First-principles data

Calculations on TiFe4Sn in F-43m with DFT-r2SCAN yield a titanium site moment of -1.26 μB, an iron site moment of 2.55 μB and a tin site moment of -0.06 μB.
With r²SCAN+U, we obtain for AgCuMnF6 in P42nm a silver site moment of -0.15 μB, a copper site moment of -0.75 μB and a manganese site moment of 3.45 μB.
With r²SCAN+rVV10, we obtain for Cs2Pt3US6 in Fmmm a uranium site moment of 1.83 μB.
Calculations on LiUNpSe4 in Imma with r²SCAN+rVV10 yield a uranium site moment of 2.12 μB and a neptunium site moment of 3.63 μB.